SSeZn2 in P-4m2, temperature: melting, phases: both by ab initio molecular dynamics (r2SCAN, at a learned potential's melting point) => ΔH_fus (AIMD) 107.6 kJ/mol, DFT-MD solid-to-liquid volume change at T_m 21.5 %, AIMD liquid density at the calculated melting point 3.72 g/cm^3, average atomic diffusion coefficient in the melt at the calculated melting point (AIMD) 2.1 10⁻⁵ cm²/s, N(E_F) of the liquid at the calculated T_m (AIMD) 0.01 per eV and atom, volume of the solid at the calculated melting point from ab initio molecular dynamics 22.24 Å³ per atom
Mg12Sn7Sr2 in I4/mmm, temperature: melting, phases: both by ab initio molecular dynamics (r2SCAN, at a learned potential's melting point) => ΔH_fus (AIMD) 479 kJ/mol, solid-to-liquid volumetric change at the melting point 2.2 %, AIMD liquid density at the calculated melting point 3.48 g/cm^3, average atomic diffusion coefficient in the melt at the calculated melting point (AIMD) 3.0 10⁻⁵ cm²/s, N(E_F) of the liquid at the calculated T_m (AIMD) 0.39 per eV and atom, volume of the solid at the calculated melting point from ab initio molecular dynamics 28.86 Å³ per atom
NdSnZn in P6_3/mmc by ab initio molecular dynamics (r2SCAN, at a learned potential's melting point) => ΔH_fus (AIMD) 95.1 kJ/mol, solid-to-liquid volumetric change at the melting point 6.9 %, volume of the solid at the calculated melting point from ab initio molecular dynamics 26.45 Å³ per atom, AIMD liquid density at the calculated melting point 6.43 g/cm^3, average atomic diffusion coefficient in the melt at the calculated melting point (AIMD) 2.0 10⁻⁵ cm²/s, N(E_F) of the liquid at the calculated T_m (AIMD) 0.60 per eV and atom
SrZnSi in P63/mmc by ab initio molecular dynamics (r2SCAN+rVV10, at a learned potential's melting point) => ΔH_fus (AIMD) 98.7 kJ/mol, solid-to-liquid volumetric change at the melting point 8.5 %, volume of the solid at the calculated melting point from ab initio molecular dynamics 25.14 Å³ per atom, AIMD liquid density at the calculated melting point 3.68 g/cm^3, average atomic diffusion coefficient in the melt at the calculated melting point (AIMD) 2.4 10⁻⁵ cm²/s, N(E_F) of the liquid at the calculated T_m (AIMD) 0.42 per eV and atom